Calculated properties

Rb2AuAs (Cmcm)
functional: r2SCAN meta-GGA
cell volume V: 527.4 Å³
number of atoms in the cell: 16